First-principles data

Fe4VY (space group F-43m) was studied in r2SCAN, where its logarithmic volume derivative of the magnetic moment equals 0.79 and its bulk modulus −V(∂P/∂V) equals 117 GPa.

Sr3Ru2O7 (space group Ccce) was studied in r2SCAN, where its logarithmic volume derivative of the magnetic moment equals 0.07.

Ti2LaBaO6 (space group P4/mmm) was studied in r²SCAN+U, where its logarithmic volume derivative of the magnetic moment equals 0.47 and its bulk modulus −V(∂P/∂V) equals 185 GPa.

Within r2SCAN, Pt3Pd2Co2 (space group C2/m) is found to have a logarithmic volume derivative of the magnetic moment of 0.11 and a bulk modulus −V(∂P/∂V) of 215 GPa.